First-principles data

When unstrained Al (Fm-3m) is measured, the electron–phonon coupling constant is 0.38 (by McMillan's formula).
Task: estimate the DFT-r2SCAN result for aluminium (-1% uniaxial strain along [110]).
Answer: total EPC strength λ 0.365 and electron mean free path λ (300 K) 28.03 nm